Simulation summary

Within HSE06, Mo on Ta's site in amorphous Ta2O5 (mean over sites) (remark: this method missed its lab check; a learned potential made the glass) is found to have a vertical level position in the gap measured from E_V, charge change +1 to 0 of 4.00 eV, a vertical transition level (+1 → 0), depth below the conduction band minimum of 0.88 eV, a vertical level position in the gap measured from E_V, charge change 0 to +1 of 1.74 eV, a vertical transition level (0 → +1), depth below the conduction band minimum of 3.15 eV, a vertical level position in the gap measured from E_V, charge change 0 to -1 of 4.63 eV and a vertical transition level (0 → -1), depth below the conduction band minimum of 0.25 eV.

Boron at the lanthanum position in amorphous La₂O₃ (mean over sites) was studied in HSE06 (remark: this method missed its lab check; a learned potential made the glass; only 2 of 6 sites gave a value), where its vertical level position in the gap measured from E_V, charge change +1 to 0 equals 2.32 eV and its vertical transition level (+1 → 0), depth below the conduction band minimum equals 2.42 eV.

Arsenic at the oxygen position in amorphous HfSiO₄ (mean over sites) was studied in HSE06 (remark: this method missed its lab check; a learned potential made the glass), where its vertical level position in the gap measured from E_V, charge change -1 to 0 equals 2.51 eV and its vertical transition level (-1 → 0), depth below the conduction band minimum equals 3.43 eV.

S on O's site in amorphous SrTiO3 (mean over sites) was studied in HSE06 (remark: this method missed its lab check; a learned potential made the glass), where its vertical level position in the gap measured from E_V, charge change +1 to 0 equals 3.11 eV, its vertical transition level (+1 → 0), depth below the conduction band minimum equals 1.70 eV, its vertical level position in the gap measured from E_V, charge change 0 to +1 equals 0.29 eV, its vertical transition level (0 → +1), depth below the conduction band minimum equals 4.52 eV, its vertical level position in the gap measured from E_V, charge change -1 to 0 equals 2.92 eV and its vertical transition level (-1 → 0), depth below the conduction band minimum equals 1.88 eV.

Within HSE06, Sn on Al's site in amorphous AlN (mean over sites) (remark: this method missed its lab check in oxides; a learned potential made the glass; only 3 of 6 sites gave a value) is found to have a vertical level position in the gap measured from E_V, charge change +1 to 0 of 3.31 eV and a vertical transition level (+1 → 0), depth below the conduction band minimum of 0.25 eV.

Within HSE06, electrons trapped by the film itself in amorphous La₂Hf₂O₇ (mean over sites) (remark: this method missed its lab check; a learned potential made the glass) is found to have a vertical level position in the gap measured from E_V, charge change -1 to 0 of 3.46 eV, a vertical transition level (-1 → 0), depth below the conduction band minimum of 1.87 eV, a vertical level position in the gap measured from E_V, charge change -2 to -1 of 3.69 eV and a vertical transition level (-2 → -1), depth below the conduction band minimum of 1.64 eV.

Within HSE06, B on Al's site in amorphous MgAl2O4 (mean over sites) (remark: this method missed its lab check; a learned potential made the glass; only 3 of 6 sites gave a value) is found to have a vertical level position in the gap measured from E_V, charge change -1 to 0 of 3.32 eV and a vertical transition level (-1 → 0), depth below the conduction band minimum of 1.86 eV.

Within HSE06, As on Si's site in amorphous La2Si2O7 (mean over sites) (remark: this method missed its lab check; a learned potential made the glass) is found to have a vertical level position in the gap measured from E_V, charge change 0 to +1 of 0.95 eV, a vertical transition level (0 → +1), depth below the conduction band minimum of 4.88 eV, a vertical level position in the gap measured from E_V, charge change 0 to -1 of 4.48 eV, a vertical transition level (0 → -1), depth below the conduction band minimum of 1.36 eV, a vertical level position in the gap measured from E_V, charge change -1 to 0 of 0.46 eV and a vertical transition level (-1 → 0), depth below the conduction band minimum of 5.36 eV.